Simulation summary

Within r2SCAN + SOC, SrGeF6 (Fm-3m, #225) is found to have a r2SCAN+SOC band gap of 7.28 eV.